First-principles data

| compound | space group | functional | unit-cell volume (28 atoms) [Å³] | volume per atom [Å³] |
|---|---|---|---|---|
| CuMn$_{2}$O$_{4}$ (copper manganite) | P4$_{1}$22 | r²SCAN+U | 294.6 | 10.52 |